Calculated properties

Ca3Mn2Si4O14 (C2/c, monoclinic) | r2SCAN+U | average volume per atom 12 Å³ per atom
NbIrCu4 (F-43m) | PBEsol | B_0 228 GPa
orthorhombic SrGa2Te4(110) contacted by antifluorite Rh2P(111), coincidence cell 2 | r2SCAN+rVV10 with HSE06 band edges (remark: this method failed a lab check: a barrier's change between two metals on one substrate) | n-type barrier height 0.137 eV | p-type barrier height 0.710 eV
CdInAsS (R3m) | phonons at Γ and the response to a field (r2SCAN+rVV10) | static relative permittivity supplied to AMSET 12.1 | effective polar optical phonon energy 33 meV
ScAgC (P2_1/m, monoclinic) | r2SCAN | crystal density 6.25 g/cm³ | signed distance to the hull of all other phases (positive above) 35 meV atom⁻¹ | cohesion energy 5.20 eV/atom | density of states at the Fermi level 0.31 per eV per atom
2D heterostructure phosphorene/Bi2Te3 | r2SCAN+rVV10 with HSE06 band edges | conduction band step from Bi2Te3 to phosphorene 1.18 eV
LaBr2Cl (P21/m) | r2SCAN+SOC | valence-band spin splitting 0.00 meV | valence-band spin-splitting coefficient α 0.00 eV Å | energy separation of the spin-split conduction bands 0.00 meV | CB spin-splitting coefficient α 0.00 eV Å
Zr10IrSb5 (I422, tetragonal) | r2SCAN | ε″ (interband, 0.5 eV) 71 | ε″ (interband, 0.75 eV) 55 | ε″ (interband, 1 eV) 42 | ε″ (interband, 1.25 eV) 31 | ε″ (interband, 1.5 eV) 25 | ε″ (interband, 2 eV) 15